DFT results

## Tl (0001)/α-cristobalite-type SiO2 (101)
r2SCAN+rVV10 results
interface spacing: 2.82 Å

## W (110)/LiGaO2 (100)
r2SCAN+rVV10 results
interface spacing: 2.03 Å

## Pd (001)/Sn-terminated CaSnO3 (010)
r2SCAN+rVV10 results
interface spacing: 1.97 Å

## Sn(100) on TiO2(101) (anatase structure)
r2SCAN+rVV10 results
interface spacing: 2.38 Å

## Re(0001) on MgTiO3(10−14) (ilmenite structure)
r2SCAN+rVV10 results
interface spacing: 1.46 Å

## monolayer GeSe on TaN(100)
r2SCAN+rVV10 results
remark: the sheet didn't stay whole
interface distance d: 2.719 Å
contact work function: 3.137 eV
vacuum-level shift ΔE_vac upon sheet adsorption: 1.141 eV

## Ir(111) on SnO2-ended BaSnO3(001) (cubic perovskite structure)
r2SCAN+rVV10 results
interface spacing: 2.16 Å

## W(110) on LaGaO3(100) (orthorhombic perovskite structure)
r2SCAN+rVV10 results
remark: the interface didn't stay intact
interface spacing: 1.30 Å

## In (101)/NaTaO3 (010)
r2SCAN+rVV10 results
interface spacing: 2.34 Å

## Cu3Au (111)/LaOCl (001)
r2SCAN+rVV10 results
interface spacing: 2.79 Å

## Co (0001)/TaC (001)
r2SCAN+rVV10 results
interface spacing: 2.01 Å

## K (110)/ThO2 (111)
r2SCAN+rVV10 results
interface spacing: 2.90 Å